According to r²SCAN+rVV10, Na6PdI8 (sodium palladium iodide) (space group Fm-3m, cubic) has a density of 4.14 g/cm^3 and a cohesive energy of 2.71 eV per atom. According to r²SCAN, lithium palladium oxide (Li<sub>10</sub>Pd<sub>2</sub>O<sub>7</sub>) (space group I-4m2) has a density of 3.87 g/cm^3, an energy relative to competing phases of 59 meV/atom and a cohesive energy of 3.98 eV per atom. In the lab, PbSe (Fm-3m) shows a cohesive energy of 523 kJ/mol (heats of formation). In the lab, PbSe (cubic, Fm-3m) shows a density of 8.15 g/cm³. According to PBE, lead selenide (space group I2<sub>1</sub>3) has a density of 8.50 g/cm^3, an energy relative to competing phases of 231 meV/atom and a cohesive energy of 3.12 eV per atom. According to r²SCAN, potassium lithium zinc sulfide (KLiZnS<sub>2</sub>) (space group I-4m2) has a density of 2.83 g/cm^3 and an energy relative to competing phases of -31 meV/atom. According to r²SCAN+rVV10, SrGeO2Se (space group Cm) has a density of 4.17 g/cm^3 and a cohesive energy of 4.91 eV per atom. At the r²SCAN+rVV10 level, BeIn<sub>2</sub>At<sub>4</sub> (space group P2<sub>1</sub>) shows a density of 6.60 g/cm^3 and an energy relative to competing phases of 18 meV/atom. According to r²SCAN, Rb<sub>2</sub>AuSn intermetallic (space group C2/c) (ISPIN = 1) has a density of 5.03 g/cm^3, a cohesive energy of 2.31 eV per atom and a total density of states (TDOS) at E<sub>F</sub> of 0.206 per eV per atom. According to r²SCAN, CaCuFe2O5 (space group Cmcm) has a density of 5.20 g/cm^3, an energy relative to competing phases of 39 meV/atom and a cohesive energy of 5.09 eV per atom. At the PBE level, YHfSbO6 (space group P-31c) shows a density of 6.59 g/cm^3 and a cohesive energy of 6.23 eV per atom. In experiments on CsH2PO4 (P21/m), the density is 3.2 g/cm³ (monoclinic). At the r²SCAN+rVV10 level, CsH2PO4 (space group P21/m) shows a density of 3.42 g/cm^3, an energy relative to competing phases of -10 meV/atom and a cohesive energy of 4.55 eV per atom. According to r²SCAN+rVV10, lead palladium bromide (Pb<sub>2</sub>PdBr<sub>6</sub>) (space group P2<sub>1</sub>/c) has a density of 6.35 g/cm^3, an energy relative to competing phases of 1 meV/atom and a cohesive energy of 3.01 eV per atom. At the r²SCAN level, lithium bismuth sulfide (LiBiS<sub>2</sub>) (space group Pnma) shows a density of 4.90 g/cm^3, an energy relative to competing phases of 12 meV/atom and a cohesive energy of 3.28 eV per atom. At the r²SCAN level, ThTc2 (space group P63/mmc) shows a density of 12.26 g/cm^3, an energy relative to competing phases of -9 meV/atom, a cohesive energy of 6.28 eV per atom and a total density of states (TDOS) at E<sub>F</sub> of 0.72 per eV per atom. According to r²SCAN+rVV10, bismuth dioxide (space group C2/c) has a density of 9.54 g/cm^3, an energy relative to competing phases of -13 meV/atom and a cohesive energy of 3.92 eV per atom. At the r²SCAN level, UMgPt<sub>2</sub> intermetallic (space group Fm-3m) shows a density of 14.01 g/cm^3, an energy relative to competing phases of 78 meV/atom, a cohesive energy of 5.43 eV per atom and a total density of states (TDOS) at E<sub>F</sub> of 0.89 per eV per atom. At the r²SCAN level, U5CAs2S2 (space group C2/m) shows a density of 10.64 g/cm^3, an energy relative to competing phases of 64 meV/atom, a cohesive energy of 5.84 eV per atom and a total density of states (TDOS) at E<sub>F</sub> of 0.60 per eV per atom. At the r²SCAN level, barium yttrium bismuth oxide (Ba<sub>2</sub>YBiO<sub>6</sub>) (space group R-3) shows a density of 7.00 g/cm^3, an energy relative to competing phases of -92 meV/atom and a cohesive energy of 5.43 eV per atom. When BaF2 (Fm-3m) is measured, the cohesive energy is 1533 kJ/mol (atomization energy of the solid). When BaF2 (fluorite, Fm-3m) is measured, the density is 4.89 g/cm³ (single crystal). According to PBE, barium fluoride (space group P6<sub>2</sub>22) has a density of 5.52 g/cm^3, an energy relative to competing phases of 312 meV/atom and a cohesive energy of 4.98 eV per atom. Measurements on BaBrCl (Pnma) find a density of 4.5 g/cm³ (Eu-doped). At the r²SCAN level, barium bromide chloride (space group P4/nmm) shows a density of 3.92 g/cm^3, an energy relative to competing phases of 40 meV/atom and a cohesive energy of 4.30 eV per atom. In the lab, MnS (Fm-3m) shows a density of 4 g/cm³ (green form) and a cohesive energy of 773.7 kJ/mol (enthalpy of atomisation at 298 K). At the r²SCAN level, manganese sulfide (space group P4/nmm) shows a density of 3.44 g/cm^3, an energy relative to competing phases of 92 meV/atom and a cohesive energy of 4.12 eV per atom. At the r²SCAN level, 3R-LiTiS2 (space group R-3m) shows a density of 3.04 g/cm^3, an energy relative to competing phases of 7 meV/atom, a cohesive energy of 4.67 eV per atom and a total density of states (TDOS) at E<sub>F</sub> of 0.24 per eV per atom. At the r²SCAN level, YNiGa<sub>2</sub> intermetallic (space group Cmcm) shows a density of 6.96 g/cm^3, an energy relative to competing phases of 14 meV/atom, a cohesive energy of 4.31 eV per atom and a total density of states (TDOS) at E<sub>F</sub> of 0.36 per eV per atom. According to PBE, double perovskite Sr<sub>2</sub>LuTaO<sub>6</sub> has a density of 7.39 g/cm^3, an energy relative to competing phases of -39 meV/atom and a cohesive energy of 6.60 eV per atom. At the r²SCAN level, niobium technetium oxide (NbTcO<sub>4</sub>) (space group C2/m) shows a density of 6.25 g/cm^3, an energy relative to competing phases of 82 meV/atom, a cohesive energy of 6.24 eV per atom and a total density of states (TDOS) at E<sub>F</sub> of 0.39 per eV per atom.